AsTe (space group P3̄m1) by r²SCAN+rVV10 → interband contribution to ε_2 at 0.5 eV 36, interband contribution to ε_2 at 0.75 eV 52, interband contribution to ε_2 at 1 eV 68, interband contribution to ε_2 at 1.25 eV 81, interband contribution to ε_2 at 1.5 eV 83, interband contribution to ε_2 at 2 eV 58